* NiCu in #141: r2SCAN meta-GGA unit cell volume (Z = 4) 86.91 Å³
* CdIn2GeN4 in #31: r2SCAN meta-GGA unit cell volume (Z = 2) 229.8 Å³, volume per atom 14.36 Å³
* CuGa2AsSe2 in #119: HISS unit cell volume (Z = 2) 264.4 Å³
* FeAl in Pm-3m: PET-OMat (a learned potential that was trained on PBE), at its own relaxed structure and not DFT's cell volume V 23.76 Å³, number of atoms in the cell 2
* Cu3Au-type PdCu3: PBE0 conventional cell volume 51.16 Å³, number of atoms in the cell 4, volume per atom 12.79 Å³
* Fe2MnPt in #225: SevenNet-l3i5 (machine-learned potential) cell volume 203.0 Å³, number of formula units Z 4
* HfCuIn in #186: DFT (PBEsol) unit cell volume (6 atoms) 108.7 Å³
* TaFe4Si in #36: r2SCAN meta-GGA volume of the unit cell (24 atoms) 301.2 Å³
* LaPbO2Br in #107: DFT (PBEsol) unit cell volume (10 atoms) 212.8 Å³
* antifluorite Rb2S: PET-MAD-S 1.6 (machine-learned potential) cell volume V (Z = 4) 466.5 Å³
* HfTa2SiC3 in #160: SevenNet-l3i5 (machine-learned potential) unit cell volume (hexagonal axes) 255.0 Å³, number of atoms in the cell 21, volume per atom 12.14 Å³
* Lu2O2(O2) in #12: HSE06 hybrid DFT conventional cell volume (Z = 2) 146.4 Å³, volume per atom 12.20 Å³